{"formula": "AsCs2Na", "sg": "Cmcm, no. 63", "xc": "r2SCAN+rVV10", "volume of the unit cell [Å³]": 654.4, "number of atoms in the cell": 16, "volume per atom [Å³]": 40.90}
{"formula": "PdZnF6", "sg": "R-3", "xc": "PET-OMAD-S (machine-learned potential)", "unit-cell volume (hexagonal axes) [Å³]": 295.0, "number of formula units Z": 3}
{"formula": "Br3ClTl4", "sg": "Pm-3m, no. 221", "xc": "PW91", "cell volume [Å³]": 292.8, "number of formula units Z": 1}
{"formula": "molybdenum tetraphosphide", "sg": "C2/c, no. 15", "xc": "r2SCAN meta-GGA", "volume of the unit cell [Å³]": 325.6, "number of atoms in the cell": 20}
{"formula": "SnNb2GaSb2", "sg": "P-4m2", "xc": "HSE06 hybrid DFT", "unit cell volume (6 atoms) [Å³]": 120.6}
{"formula": "AgNiP", "sg": "I4/mmm, no. 139", "xc": "r2SCAN+rVV10", "volume of the unit cell (12 atoms) [Å³]": 168.8}
{"formula": "WHfSi2", "sg": "Pmc21", "xc": "r2SCAN meta-GGA", "volume of the unit cell (Z = 2) [Å³]": 123.3}
{"formula": "As3KMg4", "sg": "P4/mmm, no. 123", "xc": "DFT-LDA", "conventional cell volume (8 atoms) [Å³]": 190.9, "volume per atom [Å³]": 23.86}